tetragonal Co$_{3}$Rh$_{2}$ (#139) | MACE-MPA-0 (machine-learned potential) | unit-cell volume: 124.2 Å³ | number of atoms in the cell: 10
rhombohedral BiInCs$_{2}$I$_{6}$ (#148) | DFT (PBEsol) | unit cell volume (hexagonal axes, Z = 3): 1409 Å³
MoPt2-type Pt$_{2}$W | SevenNet-l3i5 (machine-learned potential) | volume of the conventional unit cell: 93.34 Å³ | number of formula units Z: 2 | volume per atom: 15.56 Å³
hexagonal Sn$_{3}$Zn$_{2}$O$_{8}$ (#186) | DFT (PBEsol) | cell volume (26 atoms): 316.5 Å³
Cs2NaInCl6 (Fm-3m) | r2SCAN+rVV10 | volume of the unit cell: 1146 Å³ | number of atoms in the cell: 40 | volume per atom: 28.64 Å³
monoclinic SnTl$_{2}$GeCl$_{6}$ (#6) | DFT (PBEsol) | volume of the unit cell: 284.6 Å³ | number of formula units Z: 1
orthorhombic PdRb$_{2}$F$_{3}$Cl (#38) | PET-MAD-S 1.6+D3(BJ) (machine-learned potential) | unit cell volume (Z = 2): 302.7 Å³
hexagonal Ni$_{5}$Lu (#191) | r2SCAN meta-GGA | volume of the unit cell: 77.64 Å³ | number of formula units Z: 1
orthorhombic NiSi$_{2}$S$_{5}$ (#62) | r2SCAN+rVV10 | unit cell volume: 631.0 Å³ | number of formula units Z: 4
orthorhombic Al$_{4}$Fe$_{5}$Mn (#47) | r2SCAN meta-GGA | cell volume (Z = 1): 128.2 Å³
tetragonal Pd$_{5}$Co$_{4}$ (#139) | EAM (force field) | unit cell volume (18 atoms): 240.3 Å³
Nd2GaSe (Cmcm) | r2SCAN+rVV10 | unit cell volume (Z = 4): 420.3 Å³
tetragonal ZnNiCoTi (#119) | r2SCAN+rVV10 | unit-cell volume (Z = 2): 95.46 Å³ | volume per atom: 11.93 Å³
tetragonal B$_{2}$PN (#115) | r2SCAN meta-GGA | unit cell volume: 34.86 Å³ | number of formula units Z: 1 | volume per atom: 8.714 Å³
GaAl2SbAs2 (P3m1) | DFT (PBE) | volume of the unit cell: 154.9 Å³ | number of formula units Z: 1
rhombohedral GeSe (#166) | vdW-DF3-opt2 | unit-cell volume (hexagonal axes): 285.4 Å³ | number of formula units Z: 6 | volume per atom: 23.78 Å³
monoclinic PbCaI$_{4}$ (#12) | HSE06+D3 | volume of the conventional unit cell: 471.1 Å³ | number of atoms in the cell: 12
Hf12SeS2 (R-3) | r2SCAN meta-GGA | volume of the unit cell (hexagonal axes): 949.5 Å³ | number of formula units Z: 3 | volume per atom: 21.10 Å³
triclinic NiAlMo$_{8}$Ti$_{2}$ (#2) | r2SCAN+rVV10 | volume of the conventional unit cell (12 atoms): 181.5 Å³
hexagonal RuSi (#194) | DFT (PBEsol) | conventional cell volume (4 atoms): 55.71 Å³
InGa5Bi6 (P3m1) | r2SCAN+D3(BJ)+SOC | volume of the conventional unit cell: 395.8 Å³ | number of formula units Z: 1 | volume per atom: 32.99 Å³
monoclinic PdSiSe$_{3}$ (#12) | rev-vdW-DF2 | volume of the conventional unit cell (Z = 4): 477.9 Å³ | volume per atom: 23.89 Å³
orthorhombic ScLuS$_{2}$BrCl (#25) | rVV10 | volume of the conventional unit cell: 153.9 Å³ | number of formula units Z: 1
rhombohedral MnLa$_{2}$LiO$_{6}$ (#148) | r2SCAN+U | unit-cell volume (hexagonal axes, 30 atoms): 342.6 Å³
rhombohedral NiHfSi (#166) | DFT (PBEsol) | volume of the unit cell (hexagonal axes): 575.6 Å³ | number of formula units Z: 12
orthorhombic InPt$_{3}$Pd (#62) | r2SCAN meta-GGA | unit cell volume (20 atoms): 318.8 Å³
monoclinic HgAuS (#12) | r2SCAN meta-GGA | conventional cell volume (12 atoms): 299.5 Å³
orthorhombic Ga$_{3}$Ni$_{3}$Co$_{3}$Zr$_{2}$Hf (#44) | r2SCAN meta-GGA (remark: doubtful) | unit cell volume: 335.6 Å³ | number of atoms in the cell: 24 | volume per atom: 13.98 Å³
tetragonal GaBAs$_{2}$ (#115) | DFT (PBEsol) | unit-cell volume (4 atoms): 71.33 Å³
tetragonal In$_{5}$RhSm (#123) | PET-OMat-S (machine-learned potential) | cell volume V (Z = 1): 166.8 Å³ | volume per atom: 23.83 Å³
tetragonal Nb$_{4}$CN$_{2}$ (#139) | DFT (PBE) | volume of the unit cell: 171.4 Å³ | number of atoms in the cell: 14
orthorhombic In$_{2}$B$_{2}$N$_{3}$Sb (#38) | DFT (PBE) (remark: doubtful) | unit cell volume: 355.5 Å³ | number of formula units Z: 2